{"compound": "BiScSe3", "space_group": "P21/m", "method": "r2SCAN+rVV10", "cell volume (Z = 2) [Å³]": 273.9, "volume per atom [Å³]": 27.39}
{"compound": "Al3 Cu2 Zn1", "space_group": "P4/mmm", "method": "DFT (r2SCAN)", "volume of the conventional unit cell [Å³]": 83.63, "number of formula units Z": 1}
{"compound": "In1 N2 Sc1", "space_group": "P3m1", "method": "SevenNet-0 (machine-learned potential)", "unit-cell volume [Å³]": 61.07, "number of formula units Z": 1, "volume per atom [Å³]": 15.27}
{"compound": "Ge1 Mo1 Si1", "space_group": "I4mm", "method": "DFT-PBEsol", "cell volume (Z = 2) [Å³]": 84.36}
{"compound": "Ag1 Au2 Na5", "space_group": "P-4m2", "method": "DFT (r2SCAN)", "unit cell volume (Z = 1) [Å³]": 174.5}
{"compound": "PNO", "space_group": "I212121", "method": "PET-OMAD-S (machine-learned potential)", "unit cell volume (12 atoms) [Å³]": 152.0, "volume per atom [Å³]": 12.67}
{"compound": "L12 TiPd3", "space_group": "Pm-3m", "method": "DFT (r2SCAN)", "volume of the conventional unit cell (Z = 1) [Å³]": 59.00}
{"compound": "Cu3 S2 Sb1 Te2", "space_group": "P1", "method": "DFT-PBEsol", "unit-cell volume [Å³]": 182.3, "number of formula units Z": 1}
{"compound": "alpha-quartz GeO2", "space_group": "P3221", "method": "PET-OMat-S (machine-learned potential)", "cell volume V (Z = 3) [Å³]": 129.5}
{"compound": "Ag1 Cu1 S4 Sn1 Zn1", "space_group": "I-4", "method": "DFT-PBEsol", "cell volume V [Å³]": 332.4, "number of atoms in the cell": 16}
{"compound": "Mg4La2AlInO2", "space_group": "I4/mmm", "method": "HISS", "cell volume [Å³]": 408.3, "number of formula units Z": 2, "volume per atom [Å³]": 20.42}
{"compound": "Al3 S6 Y2", "space_group": "C2", "method": "DFT (r2SCAN)", "volume of the conventional unit cell (22 atoms) [Å³]": 449.7}